Calculated properties

RbAgSe (P6$_{3}$/mmc) (element: Rb) was studied in a learned potential, harmonic, on a structure that the potential relaxed and DFT didn't, where its upper edge divided by lower edge of the lowest-frequency gap in the phonon spectrum computed with a machine-learning force field (1 without a gap) equals 1.27, its ZPE (MLIP) equals 18.2 meV/atom, its vibrational entropy at 298 K by a learned potential equals 140.7 J/(mol K), its average vibrational frequency of Rb from a machine-learning potential equals 79 cm-1 and its single-axis rms vibrational amplitude of rubidium at 298 K with a machine learning interatomic potential equals 0.134 Å.